First-principles data

Q: What does r2SCAN+rVV10 shifted to the HSE06 gap give for rubidium potassium molybdenum sulfide (RbKMoS4) in No. 11?
A: The refractive index at 589 nm at 37° to the c axis is 2.55, the principal refractive index at 589 nm (16° from a) is 2.68 and the RI at 589 nm (along b) is 2.73.

Task: estimate the r2SCAN shifted to the HSE06 gap result for AlNaSeS in No. 24.
Answer: RI at 589 nm (along a) 2.13, RI at 589 nm (along b) 2.15 and n (E ∥ c, λ = 589 nm) 2.11

Task: estimate the r2SCAN+rVV10 shifted to the HSE06 gap result for GeP2 in No. 55.
Answer: RI at 589 nm (along a) 3.62, RI at 589 nm (along b) 3.67 and n (E ∥ c, λ = 589 nm) 3.69

Q: What does r2SCAN+rVV10 shifted to the HSE06 gap give for C15H14N4O5 in No. 2?
A: The refractive index at 589 nm at 23° to the c axis is 1.55, the principal refractive index at 589 nm (36° from a) is 1.87 and the index of refraction at 589 nm along a principal axis tilted 32° from b is 2.18.

Task: estimate the r2SCAN shifted to the HSE06 gap result for francium calcium tantalum oxide (FrCa2Ta3O10) in No. 123.
Answer: refractive index at 589 nm (E ⊥ c) 1.98 and n (E ∥ c, λ = 589 nm) 2.04

Q: What does r2SCAN+rVV10 shifted to the HSE06 gap give for Ca2BiAt in R-3m?
A: The refractive index at 589 nm (E ⊥ c) is 3.44 and the n (E ∥ c, λ = 589 nm) is 3.33.

Q: What does r2SCAN shifted to the HSE06 gap give for MgTcF6 in P-31c?
A: The refractive index at 589 nm (E ⊥ c) is 1.57 and the n (E ∥ c, λ = 589 nm) is 1.59.

Q: What does r2SCAN+rVV10 shifted to the HSE06 gap give for potassium erbium tin chloride (KErSnCl6) in No. 149?
A: The refractive index at 589 nm (E ⊥ c) is 1.88 and the n (E ∥ c, λ = 589 nm) is 1.81.